Computed values

Ba₃GeO (Pm-3m), temperature: 300, bands: hse06 | Boltzmann transport at a constant relaxation time (r²SCAN's bands fitted to HSE06's, with spin-orbit coupling) | Seebeck coefficient without doping at 300 K -10 μV/K